Q: What does r2SCAN+U give for LaTiSiO5 (C2/c)?
A: The average Bader volume per La atom is 18.0 Å^3, the average Bader volume per Ti atom is 8.3 Å^3, the average Bader volume per Si atom is 2.8 Å^3 and the average Bader volume per O atom is 14.1 Å^3.

Q: What does r2SCAN+rVV10 give for sodium lithium silver chloride (NaLiAg2Cl4) (Pmn21)?
A: The average Bader volume per Na atom is 8.9 Å^3, the average Bader volume per Li atom is 4.0 Å^3, the average Bader volume per Ag atom is 18.7 Å^3 and the average Bader volume per Cl atom is 27.9 Å^3.

Q: What does r²SCAN give for BaLa2Zn3 intermetallic (P4/mmm)?
A: The average Bader volume per Ba atom is 30.2 Å^3, the average Bader volume per La atom is 26.1 Å^3 and the average Bader volume per Zn atom is 29.8 Å^3.

Task: estimate the r²SCAN result for DyAs (Fm-3m).
Answer: average Bader volume per Dy atom 16.8 Å^3 and average Bader volume per As atom 32.0 Å^3

Q: What does r²SCAN give for TlAlSiO4 (Pnma)?
A: The average Bader volume per Tl atom is 30.6 Å^3, the average Bader volume per Al atom is 3.5 Å^3, the average Bader volume per Si atom is 2.7 Å^3 and the average Bader volume per O atom is 17.1 Å^3.

Task: estimate the r²SCAN result for Ca2Rh4ZnGa3 (P-4m2).
Answer: average Bader volume per Ca atom 13.6 Å^3, average Bader volume per Rh atom 22.6 Å^3, average Bader volume per Zn atom 14.9 Å^3 and average Bader volume per Ga atom 15.7 Å^3

Q: What does r²SCAN give for Sc2Ti2CBi2 (I4/mmm)?
A: The average Bader volume per Sc atom is 12.3 Å^3, the average Bader volume per Ti atom is 11.5 Å^3, the average Bader volume per C atom is 14.9 Å^3 and the average Bader volume per Bi atom is 38.2 Å^3.

Task: estimate the r²SCAN result for LaYMg2Au4 intermetallic (R-3m).
Answer: average Bader volume per La atom 22.1 Å^3, average Bader volume per Y atom 15.0 Å^3, average Bader volume per Mg atom 6.9 Å^3 and average Bader volume per Au atom 31.4 Å^3

Task: estimate the r2SCAN+rVV10 result for C12H16CaCl2N4O4 (C2/c).
Answer: average Bader volume per Ca atom 12.4 Å^3, average Bader volume per C atom 9.1 Å^3, average Bader volume per O atom 18.9 Å^3, average Bader volume per N atom 16.0 Å^3, average Bader volume per H atom 4.4 Å^3 and average Bader volume per Cl atom 34.9 Å^3

Q: What does r²SCAN give for Ni2IrZn intermetallic (Cm)?
A: The average Bader volume per Ni atom is 10.8 Å^3, the average Bader volume per Ir atom is 16.5 Å^3 and the average Bader volume per Zn atom is 10.5 Å^3.

Q: What does r²SCAN give for strontium protactinium oxide (Sr6PaO8) (Fm-3m)?
A: The average Bader volume per Sr atom is 17.7 Å^3, the average Bader volume per Pa atom is 17.0 Å^3 and the average Bader volume per O atom is 18.3 Å^3.

Q: What does r2SCAN+rVV10 give for C14H15N3O (P21)?
A: The average Bader volume per C atom is 10.0 Å^3, the average Bader volume per H atom is 6.0 Å^3, the average Bader volume per O atom is 16.3 Å^3 and the average Bader volume per N atom is 14.5 Å^3.

Q: What does r²SCAN give for Ca3AuN (Pnma)?
A: The average Bader volume per Ca atom is 14.6 Å^3, the average Bader volume per Au atom is 47.0 Å^3 and the average Bader volume per N atom is 20.0 Å^3.

Q: What does r²SCAN give for NiPd5Al6 intermetallic (Immm)?
A: The average Bader volume per Ni atom is 17.7 Å^3, the average Bader volume per Pd atom is 21.7 Å^3 and the average Bader volume per Al atom is 6.6 Å^3.

Q: What does r²SCAN give for scandium chromium germanide (Sc2Cr3Ge4) (P21/c)?
A: The average Bader volume per Sc atom is 11.4 Å^3, the average Bader volume per Cr atom is 12.4 Å^3 and the average Bader volume per Ge atom is 22.0 Å^3.

Q: What does r2SCAN+U give for Ba3CeMn2O9 (P-3m1)?
A: The average Bader volume per Ba atom is 21.1 Å^3, the average Bader volume per Ce atom is 14.6 Å^3, the average Bader volume per Mn atom is 6.9 Å^3 and the average Bader volume per O atom is 12.3 Å^3.